| Compound | Symmetry | System | experiment | Method | Remark | ΔEf [eV per atom] |
|---|---|---|---|---|---|---|
| SnGe2SiO8 | No. 12 | - | - | LAK | doubtful: it includes the strain energy of another functional's geometry | -2.10 |
| rock-salt LiCl | Fm-3m | - | formation enthalpy -408.8 kJ/mol (cubic, 298 K) | vdW-DF2 | - | -2.13 |
| Tl3Ca2TaS6 | C2/m | - | - | r2SCAN+rVV10 | - | -1.33 |
| CaMg3Ag2 | No. 191 | - | - | r2SCAN | - | -0.18 |
| Na3AgS2 | No. 72 | - | - | r2SCAN | - | -1.03 |
| NiPd2Si3 | Pnma | no spin | - | r2SCAN | - | -0.47 |
| Ba2H3Br | No. 164 | - | - | r2SCAN | - | -1.16 |
| Mg2GaSbN4 | No. 121 | - | - | r2SCAN | - | -0.53 |
| Ga4AlB3Sb8 | No. 25 | - | - | PBEsol | - | 0.20 |
| NdMg2FeO6 | No. 7 | - | - | r2SCAN+U | - | -2.51 |
| SmMo2SbO9 | No. 15 | - | - | r2SCAN | - | -2.39 |
| VPO4 (vanadium(III) phosphate) | No. 186 | - | - | r2SCAN+U | - | -2.42 |
| Sc2C3N6 | No. 167 | - | - | PBEsol | - | -0.78 |
| BaSrH2Se | No. 63 | - | - | r2SCAN | - | -1.31 |
| HfCuAg2 | No. 129 | - | - | r2SCAN | - | 0.00 |
| La2CeP3 | No. 164 | - | - | r2SCAN+rVV10 | - | -1.79 |